Computed values

When monoclinic Ca<sub>3</sub>Ga<sub>2</sub>Sb<sub>4</sub> (C2/c) is calculated with r²SCAN+SOC, the unit cell volume (36 atoms) is 1072 Å³.